Calculated properties

With r2SCAN, we obtain for CuZnSnO4 (No. 74) a mean on site force constant (Cu) of 205 N/m, a mean on site force constant (Zn) of 143 N/m, a mean on site force constant (Sn) of 433 N/m and a mean on site force constant (O) of 208 N/m.
With r2SCAN, we obtain for Sr2Pd3CuSn4 (No. 115) a colour CIELAB (L*) of 83, a colour CIELAB (a*) of 0.00, a colour CIELAB (b*) of 17 and a colour CIELAB (C*) of 17.
With r2SCAN, we obtain for Ca2In3 (No. 43) a permittivity at 633 nm (ε1) of -14 and a permittivity at 633 nm (ε2) of 20.
Calculations on 2H-MoS2 (P63/mmc) with HSE06 yield a calculated least direct gap of 2.08 eV and a calculated band gap with spin-orbit coupling of 1.47 eV.